DFT results

| Crystal | Space group | Case | Functional | ΔE_sub [eV] |
|---|---|---|---|---|
| TiVCrMn | P4mm | Fe substituting for Mn, 1 in 8 | HSE06 | -0.98 |
| Hf4AuZnC2 | P-6m2 | O on the C site, on 1 of 8 sublattice sites | PBEsol | -3.25 |